First-principles data

## B2 nickel monoaluminide
r2SCAN+DMFT at 600 K with a fixed double counting results
magnetic ions' share of the states at the poorer edge of the gap by DMFT, taken as 0 if there is no gap or a wide band sets it: 0.00 %

## orthorhombic lanthanum titanium trioxide (space group Pnma, no. 62), u: 7.0, double counting: following, bands: pbesol, kelvin: 600
PBEsol+DMFT at 600 K with U = 7 eV results
magnetic ions' share of the states at the poorer edge of the gap by DMFT, taken as 0 if there is no gap or a wide band sets it: 83 %

## Sc3Fe7B2 (space group R-3m), u: 5.6, double counting: fixed, bands: pbesol, kelvin: 600
PBEsol+DMFT at 600 K with U = 5.6 eV and a fixed double counting results
magnetic ions' share of the states at the poorer edge of the gap by DMFT, taken as 0 if there is no gap or a wide band sets it: 0.00 %

## Nb$_2$FeC (space group P6$_3$/mmc, no. 194), double counting: fixed, bands: pbesol, kelvin: 600
PBEsol+DMFT at 600 K with a fixed double counting results
magnetic ions' share of the states at the poorer edge of the gap by DMFT, taken as 0 if there is no gap or a wide band sets it: 0.00 %

## Ti$_5$Co$_2$CuC$_5$ (space group P4/mmm, no. 123), double counting: fixed, bands: pbesol, kelvin: 600
PBEsol+DMFT at 600 K with a fixed double counting results
magnetic ions' share of the states at the poorer edge of the gap by DMFT, taken as 0 if there is no gap or a wide band sets it: 0.00 %